- glassy Al50N50 (at.%), vanadium substitutional on Al, site-averaged value, EF = Ev, elemental references V (A2, bcc) and Al (A1, fcc): DFT (r2SCAN) (remark: the same calculation in HSE06 failed its lab check in oxides; a learned potential made the glass) formation energy in charge state +2 0.18 eV, formation energy in charge state +1 0.42 eV, formation energy in charge state 0 1.55 eV, formation energy in charge state -1 4.29 eV
- glassy Al42.86N14.29O42.86 (at.%), F(O) defect, mean across sites, Fermi energy at the valence band edge, with molecular F2 and molecular O2 as reference states: hybrid DFT (HSE06) (remark: this method failed its lab check in oxides; a learned potential made the glass) formation energy in charge state +1 -2.19 eV, formation energy in charge state 0 2.14 eV
- glassy Al40O60 (at.%), As(O) defect, site average, Fermi energy at the valence band edge, referenced to orthorhombic black As and O2 molecules: DFT (r2SCAN) (remark: the same calculation in HSE06 failed its lab check; a learned potential made the glass) formation energy in charge state +1 5.06 eV, formation energy in charge state 0 7.17 eV, formation energy in charge state -1 9.62 eV
- rocksalt RbCl, Schottky defect (V_cation + V_anion): hybrid DFT (HSE06) energy of formation as dissociated, fully charged defects 2.02 eV
- glassy Si40N40O20 (at.%), vanadium substitutional on Si, average over sites, Fermi level at the valence band maximum, μ_V from bcc V and μ_Si from elemental Si: DFT (r2SCAN) (remark: the same calculation in HSE06 failed its lab check in oxides; a learned potential made the glass) formation energy in charge state +1 0.69 eV, formation energy in charge state 0 1.08 eV, formation energy in charge state -1 2.98 eV, formation energy in charge state -2 6.46 eV